Calculated properties

RuIr2Sn7 (Fmm2), 99Ru Mössbauer spectrum / r2SCAN meta-GGA / Ru Mössbauer isomer shift with respect to ruthenium metal: -0.60 mm/s / Ru quadrupole coupling constant: -0.28 mm/s / electric field gradient Vzz at Ru: -3.67 ×10²¹ V/m² / electric field gradient asymmetry η at the ruthenium nucleus: 0.06
Co2RuZnN (P4/mmm), 99Ru Mössbauer spectrum / r2SCAN meta-GGA / Ru Mössbauer isomer shift with respect to ruthenium metal: -0.50 mm/s / Ru quadrupole coupling constant: 0.14 mm/s / electric field gradient Vzz at Ru: 1.80 ×10²¹ V/m² / electric field gradient asymmetry η at the ruthenium nucleus: 0.00